First-principles data

r2SCAN predicts that Tm6UO12 in R-3 has an effective mass of holes in the a–b plane of 3.0 m₀ and a hole effective mass along the c axis of 7.4 m₀.
r2SCAN gives Rh2PrP2 in No. 129 an elastic tensor component C11 of 252 GPa, an elastic tensor component C12 of 115 GPa, an elastic tensor component C13 of 126 GPa, an elastic tensor component C33 of 262 GPa, an elastic tensor component C44 of 87.6 GPa and an elastic tensor component C66 of 66.1 GPa.
r²SCAN+rVV10 predicts that iron-57 Mössbauer spectra of C17H14FeO3 in No. 2 has a Fe isomer shift δ (vs. α-Fe) of -0.19 mm/s, a quadrupolar splitting for Fe of -1.36 mm/s, an electric field gradient Vzz at Fe of -8.00 ×10²¹ V/m² and an EFG asymmetry parameter η at the Fe site of 0.38.
r2SCAN predicts that Mn5ZrP3 in No. 11 has a maximum ρλ over the transport axes of 30.9 ×10⁻¹⁶ Ω m² and a degree of transport spin polarisation of -5 %.
r²SCAN+rVV10 gives C32H20Cu2Mo4N4O17 in No. 2 an average Bader volume per N atom of 12.5 Å3, an average Bader volume per H atom of 6.2 Å3, an average Bader volume per Cu atom of 10.5 Å3, an average Bader volume per Mo atom of 9.4 Å3, an average Bader volume per C atom of 10.0 Å3 and an average Bader volume per O atom of 15.7 Å3.
a dielectric-dependent hybrid + spin-orbit coupling gives the junction between β-(Al0.25Ga0.75)2O3 and β-(Al0.75Ga0.25)2O3, (010) orientation, at the in-plane lattice constant of β-(Al0.75Ga0.25)2O3 (remark: this method failed a lab check: barrier for holes) a hole barrier from β-(Al0.25Ga0.75)2O3 into β-(Al0.75Ga0.25)2O3 of 0.240 eV.
r2SCAN predicts that a substitutionally disordered alloy of Sc0.733Zr0.267N in No. 225 has a mean first-shell distance R for Sc–N pairs of 2.26 Å and a mean first-shell distance R for Zr–N pairs of 2.26 Å.
r2SCAN gives Al2ZnMg2 in No. 127 an electronic DOS at the Fermi energy of 0.30 per eV per atom.
HSE06 predicts that W incorporated on the Sc sublattice (W_Sc) in ScSi2 in No. 15 (1 in 16) has a substitution energy E_sub of 1.1 eV.
r2SCAN predicts that Y3NiHg2In3 in P-62m has an absorption cross section per unit volume of a small sphere in water from 400 to 700 nm of 15 μm²/μm³ and an absorption cross section per unit volume of a small sphere in water from 700 to 1350 nm of 4.8 μm²/μm³.
r²SCAN+rVV10 gives PdTe2Se4I2 in No. 2 an electric field gradient Vzz at Te of -60.3 ×10²¹ V/m², an EFG asymmetry parameter η at the Te site of 0.33, an electric field gradient Vzz at I of 50.3 ×10²¹ V/m², an EFG asymmetry parameter η at the I site of 0.08, an I quadrupolar coupling magnitude of 837 MHz and a highest I NQR frequency of 251 MHz.
r2SCAN gives Sn6Ru4Mg in No. 121 a plasma energy of 1.25 eV, a Fermi velocity vF (rms) of 1.62 ×10⁵ m/s, a product of electrical resistivity ρ and carrier mean free path λ of 63.3 ×10⁻¹⁶ Ω m², a minimum unscreened plasma frequency of 1.04 eV, a Drude plasma energy (maximum over directions) of 1.59 eV and a figure of merit ρλ along the optimal transport axis of 39.7 ×10⁻¹⁶ Ω m².
HSE06 gives C incorporated on the Ge site (C_Ge) in amorphous O-Ge (33.3 at.% Ge, balance O) (remark: this method failed its lab check; a learned potential made the glass) a standard deviation over sites of the +1/0 transition level above the valence band edge of 0.35 eV.
r²SCAN+rVV10 predicts that NbTaCSe2 in No. 156 has a CIE L* of 66, an a* coordinate in CIELAB color space of 7, a yellowness (b*) of -2 and a chroma (C*ab) of 7.
HSE06 predicts that Rh2PtTe2 in No. 72 has a calculated bandgap of 0.0 eV.
r²SCAN + spin-orbit coupling gives electrons in orthorhombic CaHfO3 in Pnma a Seebeck coefficient (1e+18 cm⁻³ doping, 600 K) of -631 μV K⁻¹, a Seebeck coefficient (1e+19 cm⁻³ doping, 600 K) of -434 μV K⁻¹, a Seebeck coefficient (1e+20 cm⁻³ doping, 600 K) of -251 μV K⁻¹ and a Seebeck coefficient (1e+21 cm⁻³ doping, 600 K) of -116 μV K⁻¹.
r²SCAN+rVV10 gives cubic YP (100) grown on tetragonal Ba2PbO4 (001) (remark: this method failed a lab check: work of separation) a W_sep of 0.84 J m-2.
r²SCAN+rVV10 gives NpRb2I2Br4 in No. 12 a total magnetic moment per atom of 0.0 μB/atom.
r2SCAN gives Sr2CdBi2 in Cmc21 (on the lattice of Sr2MgBi2) a calculated bandgap of 0.4 eV.
r²SCAN+U gives V4O3F9 in No. 1 an effective density of states in the valence band at room temperature of 3.5e+20 cm⁻³, a separation of the two highest valence bands in the VBM spin channel of 0.08 eV and a ΔE to VB top of opposite spin of 0.09 eV.
r²SCAN+rVV10 predicts that Gd3NTe3 in No. 64 has a cell volume per atom of 27 Å^3/atom.
r²SCAN+U predicts that Li3MnP2O8 in No. 15 has a calculated smallest direct band-gap energy Eg,dir of 2.04 eV.
BEEF-vdW gives a (001)-oriented film of InZn2La (about 8 Å thick (on the ordered crystal's own axes), with Cd for the outermost In) a work function of 3.9 eV.
r²SCAN+rVV10 gives HgAuBr3 in Cm a cell volume per atom of 29 Å^3/atom.
r2SCAN predicts that ZrScSi in No. 129 has an electric field gradient Vzz at Sc of -3.30 ×10²¹ V/m², an EFG asymmetry parameter η at the Sc site of 0.00, a Sc quadrupolar coupling magnitude of 17.5 MHz, a highest Sc NQR frequency of 3.76 MHz, an electric field gradient Vzz at Zr of -4.65 ×10²¹ V/m² and an EFG asymmetry parameter η at the Zr site of 0.00.
HSE06 + spin-orbit coupling predicts that p-type transport in W4Sr7O19 in No. 12 (remark: The holes are so heavy that they may hop rather than move in bands, which the calculation assumes) has a Seebeck coefficient (1e+18 cm⁻³ doping, 300 K) of 771 μV K⁻¹, a Seebeck coefficient (1e+19 cm⁻³ doping, 300 K) of 572 μV K⁻¹, a Seebeck coefficient (1e+20 cm⁻³ doping, 300 K) of 375 μV K⁻¹ and a Seebeck coefficient (1e+21 cm⁻³ doping, 300 K) of 183 μV K⁻¹.
PBEsol gives ZnCuPtSr in No. 160 an electronic density of states near the Fermi level (within about 0.2 eV) of 0.387 states/eV per atom and an average Fermi velocity of 6.139 10⁵ m/s.
r²SCAN+rVV10 predicts that amorphous Zr0.62Ti0.27Y0.11O1.94 (remark: a learned potential made the glass) has a density (d) of 5.142 g/cm³, an E of 138.118 GPa, an average cation coordination number of 6.414, an average bond length d_avg of 2.117 Å and a formation energy per atom (E_form) of -3.603 eV/atom.
r2SCAN gives DyTiFe5Co6 in Imm2 a rigidity modulus of 64 GPa and an E of 170 GPa.
HSE06 predicts that Nb3Ti2Mo in Amm2 (on the lattice of Nb3W2Mo) has an electronic density of states near the Fermi level (within about 0.2 eV) of 1.139 states/eV per atom.
HSE06 predicts that a missing O atom (v_O) in TaBa3NaO6 in No. 167 (remark: further charges may be stable) has a (+/2+) defect level above the top of the valence band of 3.08 eV, a (+/2+) defect level below the bottom of the conduction band of 1.84 eV, a (0/+) defect level above the top of the valence band of 4.13 eV and a (0/+) defect level below the bottom of the conduction band of 0.79 eV.
r²SCAN+U gives MnSeO4 in No. 63 (at 300 K) a phonon frequency at 50% of cumulative κ_lat (grain size 100 nm) of 77 1/cm and a phonon frequency at 90% of cumulative κ_lat (grain size 100 nm) of 196 1/cm.